Calculated properties

Crystal  Symmetry  System  Theory  Result
NaRbO  P4/nmm  at 300 K  r²SCAN  median speed (heat carriers along the best direction) 1.8 km/s; median lifetime (heat carriers along the best direction) 1.1 ps
RbAuS2O8  P-1  at 300 K  r²SCAN  median speed (heat carriers along the best direction) 1.4 km/s
β-VO(PO4)  Pnma  at 600 K  r²SCAN  median speed (heat carriers along the worst direction) 2.0 km/s; median lifetime (heat carriers along the worst direction) 2.4 ps
AuCsTe  Pmma  at 300 K  r²SCAN+rVV10  median speed (heat carriers along the worst direction) 0.75 km/s; median lifetime (heat carriers along the worst direction) 7.7 ps